Simulation summary

[PBEsol] HgRb2GeSe4 (space group I-4), Ra-for-Rb substitution (Ra_Rb) (8-fold site), 1 in 8: average distance from the impurity site to the 8 nearest atoms = 3.548 Å, atomic volume change ΔΩ/Ω_0 = 0.124 %